Q: What does HSE06 + spin-orbit coupling give for BaCdGe in P63/mmc?
A: The intrinsic Seebeck coefficient at 300 K with DOS scattering is 78 μV/K, the intrinsic Seebeck coefficient at 600 K with DOS scattering is 77 μV/K and the intrinsic Seebeck coefficient at 900 K with DOS scattering is 69 μV/K.

Task: estimate the HSE06 + spin-orbit coupling result for hexagonal zirconium disulphide (ZrS₂) in #186.
Answer: intrinsic Seebeck coefficient at 900 K with DOS scattering 358 μV/K

Task: estimate the HSE06 + spin-orbit coupling result for BaCaTe4 in P4/nbm.
Answer: intrinsic Seebeck coefficient at 600 K with DOS scattering 629 μV/K and intrinsic Seebeck coefficient at 900 K with DOS scattering 432 μV/K

Q: What does r2SCAN + spin-orbit coupling give for rhombohedral TeSe₂ in #166 (remark: The undoped crystal's own electrons and holes change the coefficient by 10 μV/K or more up to 10¹⁹ per cm³ at 300 K, up to 10²⁰ at 600 K and up to 10²⁰ at 900 K, and the second set's often at heavier doping and lower temperature too. Those values, of which some even have their sign reversed, hang on the gap, and on giving electrons and holes the same relaxation time. r2SCAN usually makes a gap too narrow. HSE06 gives these bands a gap of 0.25 eV)?
A: The intrinsic Seebeck coefficient at 300 K with DOS scattering is -167 μV/K, the intrinsic Seebeck coefficient at 600 K with DOS scattering is -82 μV/K and the intrinsic Seebeck coefficient at 900 K with DOS scattering is -55 μV/K.

Q: What does r2SCAN + spin-orbit coupling give for K2AgP in Cmcm (remark: The undoped crystal's own electrons and holes change the coefficient by 10 μV/K or more up to 10¹⁸ per cm³ at 900 K, and the second set's often at heavier doping and lower temperature too. Those values hang on the gap, and on giving electrons and holes the same relaxation time. r2SCAN usually makes a gap too narrow. HSE06 gives these bands a gap of 1.83 eV)?
A: The intrinsic Seebeck coefficient at 900 K with DOS scattering is -811 μV/K.

Q: What does HSE06 + spin-orbit coupling give for cubic Ru₂ZrSi in #225?
A: The intrinsic Seebeck coefficient at 600 K with DOS scattering is 713 μV/K and the intrinsic Seebeck coefficient at 900 K with DOS scattering is 472 μV/K.

Task: estimate the r2SCAN + spin-orbit coupling result for rhombohedral ScWN₃ in #161.
Answer: intrinsic Seebeck coefficient at 900 K with DOS scattering -918 μV/K

Task: estimate the HSE06 + spin-orbit coupling result for monoclinic Li₂TaO₃ in #12.
Answer: intrinsic Seebeck coefficient at 900 K with DOS scattering 142 μV/K